Calculated properties

At the r2SCAN level, Pt [Fm-3m] shows a conventional cell volume of 61.12 Å³ and a number of atoms in the cell of 4. According to revPBE, 1T-platinum ditelluride has a conventional cell volume of 82.46 Å³, a number of atoms in the cell of 3 and a volume per atom of 27.49 Å³. According to PBE+U, Rb3Ni2F9 [P63/mmc] has a volume of the unit cell of 468.4 Å³, a number of formula units Z of 2 and a volume per atom of 16.73 Å³. According to PET-MAD-S 1.6 (machine-learned potential), Cd2ZnS2Se [Imm2] has a unit cell volume of 292.2 Å³ and a number of formula units Z of 2. At the HSE06 level, Hf2ZrTaTi8 [C2/m] shows a unit-cell volume (24 atoms) of 447.0 Å³. At the HSE06 level, ZnGa(PO4)F2 [Pna21] shows a unit cell volume (36 atoms) of 379.4 Å³. According to MACE-MPA-0 (machine-learned potential), ZrTi3Pd4Sn4 [P-43m] has a unit cell volume of 244.7 Å³, a number of formula units Z of 1 and a volume per atom of 20.40 Å³. At the PET-OMat-S (machine-learned potential) level, CaCu2GeS4 [I222] shows a unit cell volume (Z = 2) of 332.5 Å³ and a volume per atom of 20.78 Å³. At the PBEsol level, zinc-blende boron antimonide shows a unit cell volume (8 atoms) of 143.4 Å³. According to vdW-DF-cx, ZrNbSe4 [P2/m] has a cell volume V (Z = 1) of 136.9 Å³ and a volume per atom of 22.81 Å³. According to PBEsol, Pt3Cu4 [R3m] has a unit cell volume (hexagonal axes, Z = 3) of 276.9 Å³. According to PET-OMat-S (machine-learned potential), δ-lithium aluminate has a unit cell volume of 128.4 Å³ and a number of formula units Z of 4.